Calculated properties

[r2SCAN+U+rVV10] Cr(NH3)2HP2O7·3H2O [P-1]: stiffness coefficient c11 = 46.9 GPa, stiffness coefficient c12 = 14.1 GPa, stiffness coefficient c13 = 18.9 GPa, stiffness coefficient c22 = 49.8 GPa, stiffness coefficient c23 = 15.9 GPa, stiffness coefficient c33 = 43.7 GPa
[r²SCAN] MgYCa2S4 [P2/m]: stiffness coefficient c11 = 130 GPa, stiffness coefficient c12 = 39.8 GPa, stiffness coefficient c13 = 47.2 GPa, stiffness coefficient c22 = 136 GPa, stiffness coefficient c23 = 48.5 GPa, stiffness coefficient c33 = 127 GPa
[r²SCAN] Ni3FeLa2As4 [P-4m2]: stiffness coefficient c11 = 183 GPa, stiffness coefficient c12 = 78.4 GPa, stiffness coefficient c13 = 82.2 GPa, stiffness coefficient c33 = 181 GPa, stiffness coefficient c44 = 74.0 GPa, stiffness coefficient c66 = 44.6 GPa
[r2SCAN+rVV10] VTe2 [C2/m]: stiffness coefficient c44 = 17.5 GPa, stiffness coefficient c55 = 18.9 GPa, stiffness coefficient c66 = 23.6 GPa, stiffness coefficient c15 = -8.5 GPa, stiffness coefficient c25 = 8.1 GPa, stiffness coefficient c35 = -0.9 GPa
[r²SCAN] alpha-AlBaF5: stiffness coefficient c44 = 27.1 GPa, stiffness coefficient c55 = 26.2 GPa, stiffness coefficient c66 = 45.3 GPa
[r2SCAN+rVV10] Ga3Cu3Te4Se2 [Cc]: stiffness coefficient c11 = 115 GPa, stiffness coefficient c12 = 35.4 GPa, stiffness coefficient c13 = 35.7 GPa, stiffness coefficient c22 = 108 GPa, stiffness coefficient c23 = 42.1 GPa, stiffness coefficient c33 = 107 GPa
[r²SCAN] CoLa3 [Pnma]: stiffness coefficient c11 = 53.3 GPa, stiffness coefficient c12 = 14.7 GPa, stiffness coefficient c13 = 23.0 GPa, stiffness coefficient c22 = 42.9 GPa, stiffness coefficient c23 = 28.4 GPa, stiffness coefficient c33 = 52.1 GPa
[r²SCAN] RhBa3C4 [C2/m]: stiffness coefficient c46 = 9.1 GPa
[r²SCAN] Cu2Rh2La3Si4 [Immm]: stiffness coefficient c11 = 206 GPa, stiffness coefficient c12 = 74.8 GPa, stiffness coefficient c13 = 66.6 GPa, stiffness coefficient c22 = 175 GPa, stiffness coefficient c23 = 80.4 GPa, stiffness coefficient c33 = 186 GPa
[r2SCAN+rVV10] GaC4N2H4Cl3 [C2/c]: stiffness coefficient c44 = 5.4 GPa, stiffness coefficient c55 = 23.9 GPa, stiffness coefficient c66 = 6.2 GPa, stiffness coefficient c15 = 8.7 GPa, stiffness coefficient c25 = -3.9 GPa, stiffness coefficient c35 = 23.5 GPa
[r²SCAN] K2Be2Si3O9 [P21/c]: stiffness coefficient c46 = -1.3 GPa
[r²SCAN] CuLa3O6 [Cmc21]: stiffness coefficient c11 = 180 GPa, stiffness coefficient c12 = 71.9 GPa, stiffness coefficient c13 = 83.5 GPa, stiffness coefficient c22 = 174 GPa, stiffness coefficient c23 = 83.7 GPa, stiffness coefficient c33 = 222 GPa
[r²SCAN] ScYGe2O7 [C2]: stiffness coefficient c46 = 29.2 GPa
[r2SCAN+rVV10 and r2SCAN] Ta2Bi2SrO9 [Cmc21]: stiffness coefficient c11 = 104 GPa, stiffness coefficient c12 = 1.2 GPa, stiffness coefficient c13 = 11.8 GPa, stiffness coefficient c22 = 177 GPa, stiffness coefficient c23 = 73.4 GPa, stiffness coefficient c33 = 173 GPa
[r²SCAN] Y6Ru5Ga [Immm]: stiffness coefficient c11 = 177 GPa, stiffness coefficient c12 = 69.4 GPa, stiffness coefficient c13 = 83.2 GPa, stiffness coefficient c22 = 187 GPa, stiffness coefficient c23 = 71.9 GPa, stiffness coefficient c33 = 178 GPa
[r²SCAN] WCa3N3 [Cmcm]: stiffness coefficient c44 = 51.2 GPa, stiffness coefficient c55 = 53.8 GPa, stiffness coefficient c66 = 61.5 GPa
[r²SCAN] Ga2Ag2Mg5 [C2/m]: stiffness coefficient c11 = 95.3 GPa, stiffness coefficient c12 = 38.9 GPa, stiffness coefficient c13 = 36.9 GPa, stiffness coefficient c22 = 92.5 GPa, stiffness coefficient c23 = 39.0 GPa, stiffness coefficient c33 = 88.0 GPa
[r²SCAN] Ru3Ca2O8 [C2/m]: stiffness coefficient c44 = 45.7 GPa, stiffness coefficient c55 = 50.0 GPa, stiffness coefficient c66 = 29.7 GPa, stiffness coefficient c15 = -1.4 GPa, stiffness coefficient c25 = 1.9 GPa, stiffness coefficient c35 = -6.2 GPa
[r2SCAN+U] BaCaVO9P2 [P21/c]: stiffness coefficient c44 = 54.2 GPa, stiffness coefficient c55 = 43.7 GPa, stiffness coefficient c66 = 37.8 GPa, stiffness coefficient c15 = 10.3 GPa, stiffness coefficient c25 = 8.4 GPa, stiffness coefficient c35 = 16.0 GPa
[r²SCAN] LiPtAl2 [Fm-3m]: stiffness coefficient c11 = 180 GPa, stiffness coefficient c12 = 115 GPa, stiffness coefficient c44 = 114 GPa
[r²SCAN] TiCaO3 [R-3]: stiffness coefficient c15 = 24.3 GPa
[r²SCAN] In2Pt3Pd2 [C2/m]: stiffness coefficient c46 = 16.7 GPa
[r²SCAN] chalcopyrite AlCuS2 [I-42d]: stiffness coefficient c11 = 119 GPa, stiffness coefficient c12 = 70.3 GPa, stiffness coefficient c13 = 74.1 GPa, stiffness coefficient c33 = 124 GPa, stiffness coefficient c44 = 52.8 GPa, stiffness coefficient c66 = 52.1 GPa
[r²SCAN] ordered Ag2In0.5Ga0.5 [C2/m] (remark: elastically unstable): stiffness coefficient c11 = 127 GPa, stiffness coefficient c12 = 64.9 GPa, stiffness coefficient c13 = 75.5 GPa, stiffness coefficient c22 = 138 GPa, stiffness coefficient c23 = 63.3 GPa, stiffness coefficient c33 = 88.7 GPa